half-Heusler titanium nickel stannide
functional: LDA
volume of the unit cell (12 atoms): 195.5 Å³
volume per atom: 16.29 Å³

CaClFKNSr (space group P3m1, #156)
functional: r2SCAN
volume of the unit cell: 121.6 Å³
number of atoms in the cell: 6

NaPd7 (space group P63/mmc, #194)
functional: BEEF-vdW
volume of the unit cell (16 atoms): 258.9 Å³

LuPt2Th (space group Pmn21, #31)
functional: r2SCAN
volume of the unit cell: 180.6 Å³
number of formula units Z: 2
volume per atom: 22.57 Å³

As3I2NaO4 (space group Amm2, #38)
functional: HSE06
volume of the unit cell (Z = 2): 357.9 Å³

AgCl6Fr2In (space group Fm-3m, #225)
functional: r2SCAN+rVV10
volume of the unit cell (40 atoms): 1152 Å³
volume per atom: 28.80 Å³

Pt2Ta3TiV2 (space group I4mm, #107)
functional: HSE06
volume of the unit cell (Z = 2): 252.5 Å³

Au2CsRb (space group Fm-3m, #225)
functional: PBEsol
volume of the unit cell: 510.8 Å³
number of formula units Z: 4

ordered BeTe0.75Se0.25 (space group Amm2, #38)
functional: HISS
volume of the unit cell: 350.5 Å³
number of atoms in the cell: 16

AgCu5 (space group P4/mmm)
functional: r2SCAN+SOC
volume of the unit cell (6 atoms): 74.77 Å³

ScSnTi2 (space group Cmcm, #63)
functional: r2SCAN+rVV10
volume of the unit cell (Z = 4): 314.6 Å³

Ba6Se5Te3Zr (space group Fmm2, #42)
functional: MACE-MPA-0 (machine-learned potential)
volume of the unit cell: 2414 Å³
number of formula units Z: 4

NbPO5 (space group P2/m)
functional: r2SCAN
volume of the unit cell: 413.3 Å³
number of formula units Z: 4

InGaSb2 (space group R-3m)
functional: PET-MAD-S 1.6 (machine-learned potential)
volume of the unit cell (hexagonal axes): 309.4 Å³
number of atoms in the cell: 12

Y3LuAl4 (space group Im-3m)
functional: HSE06
volume of the unit cell (Z = 2): 367.0 Å³

Ge2MoV5 (space group P-4m2, #115)
functional: r2SCAN
volume of the unit cell: 108.5 Å³
number of atoms in the cell: 8

GeSi2C2Sn (space group P3m1)
functional: PBEsol
volume of the unit cell (6 atoms): 92.39 Å³
volume per atom: 15.40 Å³

CNbZr2 (space group Cmcm, #63)
functional: HSE06
volume of the unit cell (16 atoms): 265.5 Å³
volume per atom: 16.59 Å³

Sc3Ga2N5 (space group I4/mmm)
functional: PET-OMAD-S (machine-learned potential)
volume of the unit cell: 210.5 Å³
number of formula units Z: 2

S3Sn2Sr (space group P-3m1, #164)
functional: r2SCAN
volume of the unit cell (Z = 1): 155.5 Å³

WZr3 (space group Immm, #71)
functional: PET-OMat-S (machine-learned potential)
volume of the unit cell: 168.8 Å³
number of atoms in the cell: 8

Mo2TiV (space group Fm-3m, #225)
functional: r2SCAN
volume of the unit cell (16 atoms): 238.9 Å³
volume per atom: 14.93 Å³

BaO (space group P63mc)
functional: optB88-vdW
volume of the unit cell: 196.0 Å³
number of formula units Z: 4

BaCs2Np2O7 (space group I4/mmm, #139)
functional: r2SCAN+U
volume of the unit cell (24 atoms): 457.2 Å³

ErMnCo4 (space group F-43m)
functional: OFR2
volume of the unit cell (Z = 4): 316.6 Å³
volume per atom: 13.19 Å³

Fe2GaTa (space group Fm-3m, #225)
functional: r2SCAN
volume of the unit cell (16 atoms): 213.0 Å³
volume per atom: 13.31 Å³

ordered GaP0.5Sb0.5 (space group P3m1, #156)
functional: r2SCAN
volume of the unit cell: 390.5 Å³
number of atoms in the cell: 16

Pd6Al (space group R-3)
functional: r2SCAN
volume of the unit cell (hexagonal axes, 21 atoms): 309.2 Å³

B2InSb4Sc (space group I-42m, #121)
functional: PBEsol
volume of the unit cell: 377.9 Å³
number of formula units Z: 2
volume per atom: 23.62 Å³

Mg3P2Rh5 (space group P4/mbm, #127)
functional: r2SCAN
volume of the unit cell (20 atoms): 295.2 Å³

F6FeMgNa (space group Pm, #6)
functional: r2SCAN+U
volume of the unit cell (Z = 2): 221.2 Å³

half-Heusler BiCoZr
functional: PET-OMat-S (machine-learned potential)
volume of the unit cell (Z = 4): 241.7 Å³